First-principles data

DFT (r2SCAN) run on HgP2 (Pna21) finished: directional harmonic mean hole mass ⟨1/mh*⟩⁻¹ = 0.433 m_e
TASK run on tetragonal Cs3AlF6 (I4/mmm, No. 139) finished: directional harmonic mean hole mass ⟨1/mh*⟩⁻¹ = 4.255 m_e
DFT (r2SCAN) run on monoclinic In3Ga2P2As3 (C2, No. 5) finished: directional harmonic mean hole mass ⟨1/mh*⟩⁻¹ = 0.124 m_e
DFT (r2SCAN) run on NaLiSe (F-43m) finished: directional harmonic mean hole mass ⟨1/mh*⟩⁻¹ = 0.782 m_e
DFT (r2SCAN) run on rhombohedral Cd7S5SeTe (R3m, No. 160) (remark: doubtful: the gap is so narrow that the bands may be inverted) finished: directional harmonic mean hole mass ⟨1/mh*⟩⁻¹ = 0.309 m_e
DFT (r2SCAN) run on orthorhombic K4Au2PBi (Amm2, No. 38) (remark: doubtful) finished: directional harmonic mean hole mass ⟨1/mh*⟩⁻¹ = 1.211 m_e
BEEF-vdW run on AuPbTeF (P4/nmm) (remark: doubtful) finished: directional harmonic mean hole mass ⟨1/mh*⟩⁻¹ = 0.270 m_e
DFT (r2SCAN) run on monoclinic GaVO4 (C2/m, No. 12) finished: directional harmonic mean hole mass ⟨1/mh*⟩⁻¹ = 2.140 m_e
TASK run on TeSe3O (P1), +3% biaxial strain in the (001) plane, other dimensions held finished: directional harmonic mean hole mass ⟨1/mh*⟩⁻¹ = 0.859 m_e
r2SCAN-L run on rhombohedral H6S2IBr (R3m, No. 160) finished: directional harmonic mean hole mass ⟨1/mh*⟩⁻¹ = 1.040 m_e
DFT (r2SCAN) run on orthorhombic Al2NP (Pmc2_1, No. 26) finished: directional harmonic mean hole mass ⟨1/mh*⟩⁻¹ = 0.449 m_e
DFT (r2SCAN) run on tetragonal Li2TlAsS4 (I-42m, No. 121), under biaxial strain of +1.5% in the (100) plane, other dimensions fixed (remark: doubtful) finished: directional harmonic mean hole mass ⟨1/mh*⟩⁻¹ = 0.569 m_e